r²SCAN gives Sc11Ir4In9 (Cmmm) a unit cell volume (48 atoms) of 993.1 Å³.

SevenNet-l3i5 (machine-learned potential) gives In2SbAs (P-4m2) a unit cell volume of 264.2 Å³ and a number of atoms in the cell of 8.

r2SCAN0 predicts that SnGe3Si6 (R3m) has a unit cell volume (hexagonal axes) of 657.6 Å³, a number of formula units Z of 3 and a volume per atom of 21.92 Å³.

HSE06 gives Ca4DyO5 (I4/m) a unit cell volume of 274.2 Å³, a number of atoms in the cell of 20 and a volume per atom of 13.71 Å³.

PBEsol predicts that Ba2Rh (P6_3mc) has a unit cell volume of 237.6 Å³ and a number of atoms in the cell of 6.

r²SCAN predicts that Pb2Zn3S2Se3 (R3m) has a unit cell volume (hexagonal axes) of 798.9 Å³, a number of atoms in the cell of 30 and a volume per atom of 26.63 Å³.

PBEsol gives Li3MgIn4 (P-4m2) a unit cell volume (Z = 1) of 166.4 Å³.

WC predicts that rock-salt LaSe has a unit cell volume (Z = 4) of 219.1 Å³.

MACE-MPA-0 (machine-learned potential) gives RuNiSi (Pnma) a unit cell volume (Z = 4) of 143.2 Å³ and a volume per atom of 11.93 Å³.

r2SCAN+rVV10 predicts that Fr2KYCl6 (Fm-3m) has a unit cell volume of 1371 Å³ and a number of formula units Z of 4.

r²SCAN gives BaIrO3 (C2/c) a unit cell volume (Z = 12) of 822.0 Å³.

GAM gives TiIr2Al (Fm-3m) a unit cell volume (16 atoms) of 229.6 Å³.

LAK predicts that PdIn2 (P4/mmm) has a unit cell volume (3 atoms) of 69.61 Å³.

PBEsol predicts that B7N6As (R3m) has a unit cell volume (hexagonal axes) of 302.1 Å³, a number of formula units Z of 3 and a volume per atom of 7.192 Å³.

r²SCAN gives YMo2N5 (P-1) a unit cell volume of 368.6 Å³ and a number of atoms in the cell of 32.

PET-OMat-S (machine-learned potential) gives hexagonal Dy2O3 a unit cell volume of 68.76 Å³, a number of formula units Z of 1 and a volume per atom of 13.75 Å³.